compound, symmetry, system, method, result
Pt2Te (platinum telluride), P6_3/mmc, uniaxial strain ε = +3% along [1-100], r2SCAN, mean transverse strain -1.160 %
VMn3Ru4 intermetallic, Pmmm, -, r2SCAN, plasma frequency 4.37 eV; rms Fermi velocity 4.39 ×10⁵ m/s; resistivity times mean free path 12.4 ×10⁻¹⁶ Ω m²; lowest plasma frequency 4.02 eV; highest plasma frequency 4.71 eV; resistivity times mean free path along best axis 10.5 ×10⁻¹⁶ Ω m²